Cr3N2 in I4/mmm, double counting: fixed, bands: r2scan, kelvin: 600
functional: r2SCAN+DMFT at 600 K with a fixed double counting, paramagnetic
Eg (DMFT, paramagnetic): 0.0 eV
maximum persistent local moment μ_loc (one Cartesian component, paramagnetic DMFT): 1.45 Bohr magnetons
maximum instantaneous local moment along a single axis (DMFT): 2.29 Bohr magnetons

chalcopyrite LiGaSe₂
functional: r2SCAN+D3(BJ)-ATM
electron effective mass m*: 0.28 m_e

Pt-Co-Zn-Ga compound PtCoZnGa in #216
functional: MACE-MPA-0 (machine-learned potential)
remark: not the ground state
lowest q = 0 optical phonon frequency ν_opt (minus sign if imaginary): 145.0 cm-1

RbCoAsF₆ in #1
functional: HSE06 hybrid DFT
max. abs. magnetic moment per Co atom (within atomic spheres): 2.58 Bohr magnetons

strontium manganese oxide (SrMnO₃) in #221
functional: r2SCAN+U
n(Mn 3d) per atom summed over filled states: 4.8
occupied Mn 3d band centre relative to the VBM: -4.38 eV
n(O 2p) per atom summed over filled states: 5.1
occupied O 2p band centre relative to the VBM: -2.49 eV

potassium scandium uranium selenide (K₂Sc₂USe₆) in #12
functional: r2SCAN+rVV10
electron effective mass m*: 15.00 m_e

lithium lanthanum iridium oxide (LiLa₂IrO₆) in #14
functional: r2SCAN meta-GGA
energy above the convex hull: 0.0 meV/atom
crystal binding energy relative to isolated atoms: 5.94 eV atom⁻¹
density: 7.72 g cm⁻³
formation enthalpy with spin-orbit coupling: -2.595 eV atom⁻¹
cohesive energy including spin-orbit coupling: 5.87 eV atom⁻¹

Cs₄PaO₂(CO₃)₃ in #15
functional: r2SCAN meta-GGA
E_form: -2.1 eV atom⁻¹

Na3Ag2IrO6 in C2/m
functional: r2SCAN meta-GGA
intraband plasma frequency: 0.76 eV
rms band velocity at the Fermi level: 1.15 ×10⁵ m/s
ρ·λ: 107 ×10⁻¹⁶ Ω m²
minimum plasma energy ħω_p: 0.29 eV
Drude plasma energy (maximum over directions): 1.07 eV
product of bulk resistivity and mean free path (ρ0λ) along the optimal axis: 60.2 ×10⁻¹⁶ Ω m²

C₈H₁₂CdN₆O₄S₂ in #14
functional: r2SCAN+rVV10 shifted to the HSE06 gap
direct-transition absorption onset at α = 1 × 10⁴ cm⁻¹: 4.19 eV
calculated energy difference ΔE (absorption onset minus band gap): 0.17 eV
direct-transition absorption onset at α = 10 × 10⁴ cm⁻¹: 4.30 eV
589 nm absorption coefficient due to k-conserving transitions: 0.00 per μm
ideal solar cell efficiency η (thickness L = 0.5 μm, direct absorption): 0.0 %

scandium zirconium nitride (Sc₃Zr₂N₄) in #164
functional: rev-vdW-DF2
E_form: -1.8 eV atom⁻¹

Co₂Ti₃Nb(PO₄)₆ in #146
functional: r2SCAN+U
E_form: -2.6 eV atom⁻¹

La6NiTe2 in P-62m
functional: r2SCAN+rVV10
n(Te 5s) per atom summed over filled states: 1.6
occupied Te 5s band centre relative to EF: -12.08 eV
n(Te 5p) per atom summed over filled states: 4.2
occupied Te 5p band centre relative to EF: -3.97 eV

hafnium molybdenum nitride (HfMoN₂) in #62, isolated V solute atom
functional: r2SCAN meta-GGA
remark: it replaces Mo; with a chemical potential of 0.0 eV for the replaced atom
solution energy referenced to the solute's elemental chemical potential: -1.65 eV

strontium tin silicide (SrSnSi) in #12
functional: r2SCAN meta-GGA
bandwidth of hyperbolic dispersion: 0.00 eV
average interband contribution to Im(ε) in the 800–2500 nm range: 9.7

InSbS4 in P2/m
functional: r2SCAN with spin–orbit coupling
remark: The undoped crystal's own electrons and holes change the coefficient by 10 μV/K or more up to 10¹⁸ per cm³ at 600 K and up to 10¹⁹ at 900 K, and the second set's often at heavier doping and lower temperature too. Those values, of which some even have their sign reversed, hang on the gap, and on giving electrons and holes the same relaxation time. r2SCAN usually makes a gap too narrow. HSE06 gives these bands a gap of 1.13 eV
σ/τ (undoped, best-conducting axis, 300 K): 4.8e-05 ×10¹⁸ per Ω m s
σ/τ (undoped, best-conducting axis, 600 K): 0.036 ×10¹⁸ per Ω m s
σ/τ (undoped, best-conducting axis, 900 K): 0.40 ×10¹⁸ per Ω m s
undoped σ/τ along the second-best conducting axis at room temperature: 3.2e-05 ×10¹⁸ per Ω m s
undoped σ/τ along the second-best conducting axis at 600 K: 0.028 ×10¹⁸ per Ω m s
undoped σ/τ along the second-best conducting axis at 900 K: 0.37 ×10¹⁸ per Ω m s

P₂Te₂O₉ in #9
functional: r2SCAN meta-GGA
a-axis CTE at room temperature: 4.1 10⁻⁶/K
thermal expansion coefficient along the b axis at room temperature: 9.9 10⁻⁶/K
axial thermal expansivity αc at room temperature: 13.6 10⁻⁶/K

calcium hafnium oxide (CaHfO₃) in #63
functional: HSE06 hybrid DFT
lowest q = 0 optical phonon frequency ν_opt (minus sign if imaginary): 60.86 cm-1

barium cobalt telluride (BaCoTe₃) in #14
functional: r2SCAN meta-GGA
E_form: -0.9 eV atom⁻¹

corundum-type Ga₂O₃, P incorporated on the Ga sublattice (P(Ga)), 1 out of 16
functional: r2SCAN+D3(BJ)
calculated largest gap near EF: 2.088 eV
calculated HOMO-LUMO gap: 1.514 eV
lab value: undoped Ga2O3 (α, corundum, R-3c): band gap = 5.1 eV

Fe5Co in P4/mmm
functional: r2SCAN meta-GGA
Re(ε) at 633 nm: -1.2
ε″(633 nm): 20

Cs₄AgIBr₂ in #10
functional: r2SCAN+rVV10
Bader partial charge averaged over Cs sites: 0.80 e
Bader partial charge averaged over Ag sites: -0.72 e
Bader partial charge averaged over I sites: -0.81 e
Bader partial charge averaged over Br sites: -0.84 e

ZnAlSbTe in #160, vacancy on the Sb sublattice (V(Sb))
functional: r2SCAN+rVV10 with HSE06 band edges
remark: further charges may be stable
ε(-3/-1) − Ev: 1.34 eV
Ec − ε(-3/-1): 0.71 eV

Ca5Sn2P6 in Pbam
functional: r2SCAN meta-GGA
B/G: 2.09
speed of sound (longitudinal): 5.18 km s⁻¹
transverse acoustic velocity: 2.80 km s⁻¹
average sound velocity: 3.13 km s⁻¹
ΘD: 323 K
κL,min: 0.72 W m⁻¹ K⁻¹

Y3Zn4Si4 in Immm
functional: r2SCAN meta-GGA
imaginary part of the dielectric constant due to interband transitions at 3 eV: 16
imaginary part of the dielectric constant due to interband transitions at 5 eV: 11

Y₃CSb in #127, (210) surface plane
functional: r2SCAN+rVV10
surface formation energy: 1.2 J/m2

Mn-Fe-Al compound MnFeAl₂ in #119, (100) surface plane, slab thickness = 5.4 Å
functional: DFT-LDA
total magnetic moment per atom: 1.2 μB per atom

gallium aluminum arsenide (GaAl₂As₃) in #9, 300 K
functional: r2SCAN meta-GGA
median free path of the heat carriers: 420 nm
median group velocity of heat-carrying phonons: 3.0 km s⁻¹
median lifetime of heat-carrying phonons: 120 ps

YBiOS2 in P4/nmm
functional: r2SCAN shifted to the HSE06 gap with spin–orbit coupling
refractive index at 589 nm (E ⊥ c): 4.72
index of refraction for c-polarized light (589 nm): 3.14

Au₂CuSbS₄ in #121
functional: r2SCAN+SOC
near-Fermi-level density of states (DOS, window half-width ≈ 0.2 eV): 0.348 states/eV per atom

ZrNiGa2 in Cmcm
functional: r2SCAN meta-GGA
zirconium 4d density of states at the Fermi energy per eV per zirconium atom: 0.93
nickel 3d density of states at the Fermi energy per eV per nickel atom: 0.54
gallium 4s density of states at the Fermi energy per eV per gallium atom: 0.030
gallium 4p density of states at the Fermi energy per eV per gallium atom: 0.17

scandium indium sulfide (ScIn₃S₆) in #146
functional: r2SCAN meta-GGA
static k value: 20